Computed values

* thiospinel CuCr2S4: MACE-MPA-0 (machine-learned potential) unit cell volume (56 atoms) 969.8 Å³
* Ti8AlGa5 (C2/m, no. 12): HSE06 hybrid DFT conventional cell volume 437.6 Å³, number of atoms in the cell 28
* IrPtCo2Ni4Si8 (Cm, no. 8): MACE-MPA-0 (machine-learned potential) cell volume 407.8 Å³, number of formula units Z 2, volume per atom 12.74 Å³
* Sr3In3SnGe2H3 (R3): SCAN+rVV10 volume of the conventional unit cell (hexagonal axes) 804.6 Å³, number of formula units Z 3
* MgZr3N4 (I4/mmm, no. 139): r2SCAN meta-GGA unit cell volume (16 atoms) 186.7 Å³
* SiO2 (I41/amd, no. 141): GGA-PBEsol cell volume V (Z = 4) 103.8 Å³
* In3GaAs4 (P-4m2): r2SCAN meta-GGA unit-cell volume 216.0 Å³, number of atoms in the cell 8
* SbTeSe3 (P21/m): r2SCAN+rVV10 unit cell volume (10 atoms) 298.2 Å³
* NbB2 (R-3m, no. 166): r2SCAN+rVV10 volume of the unit cell (hexagonal axes, Z = 3) 94.74 Å³
* γ-ZrNiH3: r2SCAN meta-GGA cell volume V 157.6 Å³, number of atoms in the cell 20
* C5H4CuO4 (P41212, no. 92): r2SCAN+rVV10 cell volume V (56 atoms) 518.0 Å³
* HfNbC (Pmn21, no. 31): r2SCAN meta-GGA unit cell volume 90.96 Å³, number of formula units Z 2